Simulation summary

formula, symmetry, theory, unit cell volume [Å³], number of formula units Z
Sr2HfSnO6, P4/mmm, DFT (PBE), 140.8, 1